DFT results

compound & space group & system & functional & result \\
\hline
NaTlFe2Cl8 & C2/m & - & r2SCAN+U+rVV10 & electron density-of-states effective mass 23 mₑ; effective density of states in the conduction band at 300 K 2.8e+21 per cm³; energy separation to the next conduction band of the same spin 0.00 eV; effective mass of holes 10 mₑ; hole density-of-states effective mass 9.7 mₑ; hole effective density of states (Nv) at 300 K 7.5e+20 per cm³ \\
CGe$_5$Si$_2$ & No. 6 & neutral interstitial F atom (F$_\text{i}$), 32-atom cell & r2SCAN+rVV10+SOC & DOS near E$_F$ (about ±0.4 eV) 0.127 states/eV per atom \\